compound  symmetry  theory  remark  result
monoclinic In2Ga3AlN6  Pm  MACE-MPA-0 (machine-learned potential)  -  volume of the unit cell (Z = 1) 153.7 Å³; volume per atom 12.80 Å³
tetragonal AgGaTe2  I-42d  r²SCAN0  -  unit cell volume 486.2 Å³; number of atoms in the cell 16
orthorhombic TiGeO4  Cmmm  r2SCAN  -  unit cell volume 119.1 Å³; number of formula units Z 2; volume per atom 9.929 Å³
InVO4  Cmcm  r²SCAN+D3  -  cell volume V (24 atoms) 321.4 Å³; volume per atom 13.39 Å³
monoclinic Cs7Fe2O8  P21/c  r²SCAN+U  -  cell volume 1597 Å³; number of formula units Z 4
NaEu2InSe4  Cmmm  r²SCAN+rVV10  -  unit cell volume (Z = 2) 426.7 Å³; volume per atom 26.67 Å³
hexagonal Ca2Cu3Ga  P63/mmc  r2SCAN  -  volume of the unit cell (12 atoms) 212.1 Å³
monoclinic Ga5AlP4As2  Cm  GFN1-xTB (tight binding)  -  unit cell volume 543.3 Å³; number of formula units Z 2
cubic Ra2PaAmO6  Fm-3m  r2SCAN  -  unit cell volume (40 atoms) 727.6 Å³
Sr3Mn2FeO9  P3m1  MACE-MPA-0 (machine-learned potential)  -  conventional cell volume (15 atoms) 177.9 Å³; volume per atom 11.86 Å³
monoclinic KRb3Te2Br8I4  Pm  r2SCAN  -  cell volume V 702.1 Å³; number of formula units Z 1
Ti2WRh3  P4/mmm  HSEsol  -  cell volume (Z = 1) 85.08 Å³; volume per atom 14.18 Å³
monoclinic NaHSe  C2/m  r²SCAN+D3(BJ)  -  unit cell volume (Z = 4) 273.4 Å³
hexagonal SrLiSn  P63/mmc  PBEsol  -  unit cell volume 327.9 Å³; number of atoms in the cell 12
orthorhombic Mn2PdAl2B2  Cmmm  r2SCAN  -  volume of the unit cell (Z = 2) 153.4 Å³
orthorhombic ZnSe  Cmc21  PBEsol  -  unit cell volume 178.9 Å³; number of formula units Z 4; volume per atom 22.37 Å³
cubic Sc3SnC  Pm-3m  TM  -  unit-cell volume 91.59 Å³; number of formula units Z 1; volume per atom 18.32 Å³
Ge(NH2)2  P21  r²SCAN+rVV10  -  volume of the unit cell (14 atoms) 133.1 Å³
monoclinic ScIn3N4  Cm  r2SCAN  -  cell volume 244.8 Å³; number of formula units Z 2
orthorhombic IrAl2  Pnma  r2SCAN  -  volume of the unit cell 177.0 Å³; number of atoms in the cell 12
tetragonal CmSi2  I41/amd  HSE06  doubtful: it relaxed to a cell whose proportions differ from the given one's by over 8%  volume of the conventional unit cell (12 atoms) 238.4 Å³
Ti8CN  Fm-3m  SevenNet-l3i5 (machine-learned potential)  -  unit cell volume 590.3 Å³; number of formula units Z 4
orthorhombic Li2NH  Pnma  r2SCAN  -  unit-cell volume 133.0 Å³; number of atoms in the cell 16
rhombohedral Mg3HgS2Se2  R3m  PET-MAD-S 1.6 (machine-learned potential)  -  volume of the unit cell (hexagonal axes) 608.9 Å³; number of formula units Z 3; volume per atom 25.37 Å³